DFT results

PET-OMat-S (machine-learned potential) gives ordered CoS₀.₅Se₀.₅ [I4̄2d, #122] (remark: without LO-TO splitting) a top zone-centre optical mode of 409 cm-1.
r2SCAN predicts that BaSiN₂ [Cmce, #64] has an rms vibrational amplitude of N in the a direction at 298 K of 0.081 Å, an rms displacement of N along the b axis at 298 K of 0.092 Å and an rms displacement of N along c at 298 K of 0.082 Å.
r2SCAN predicts that ScCrRu₄Ga₂ [P4/mmm, #123] has a mean atoms-in-molecules (AIM) basin volume for Sc of 9.1 Å^3, a mean atoms-in-molecules (AIM) basin volume for Cr of 9.7 Å^3, a mean atoms-in-molecules (AIM) basin volume for Ru of 17.2 Å^3 and a mean atoms-in-molecules (AIM) basin volume for Ga of 11.9 Å^3.
r2SCAN predicts that SrGaO(BO₃) [Pccn, #56] has a bulk modulus B0 of 73 GPa.
r2SCAN+rVV10 gives Ba₂ZnBi₂ [Cmc2₁, #36] an electron mass parallel to the b-axis of 0.084 m0, an electron effective mass along a of 0.12 m0 and a c-axis electron effective mass of 0.12 m0.
rev-vdW-DF2 gives Mg₄Pt₂Ag [R3̄m, #166] (-1.6% biaxial strain in the (0001) plane) a DOS within ~0.2 eV of EF of 0.359 states/eV per atom.
PBEsol gives YPt₂Cu₃ [Imm2, #44] (remark: without LO-TO splitting) a top zone-centre optical mode of 319 cm-1.
RPA@PBEsol gives ordered Mn₂Ga₀.₅Al₀.₅N [P6̄m2, #187] (remark: doubtful: it includes the strain energy of another functional's geometry) a formation energy from the elements of -0.25 eV per atom.
r2SCAN+DMFT at 600 K with a fixed double counting, paramagnetic predicts that FeCoP [Pnma, #62] (double counting: fixed, kelvin: 600) has a paramagnetic DMFT band gap of 0.0 eV.
r2SCAN predicts that In3Ga2P4Sb [R3m] has a formation energy from the elements of -0.30 eV per atom.
r2SCAN+U predicts that Ba₂CaBi₂CuF₁₄ [C2/c, #15] has a saturation magnetisation μ_0M_s of 0.037 T.
r2SCAN+rVV10 shifted to the HSE06 gap predicts that NaAcTe₂ [R3̄m, #166] has a long-wavelength limit of the optical refractive index n∞ of 2.47, an electronic dielectric constant of 6.10, a refractive index at 589 nm of 2.71, a Δn(λ → ∞) of 0.094, a birefringence at 589 nm of 0.128 and a direct absorption onset at α = 1 μm⁻¹ of 2.93 eV.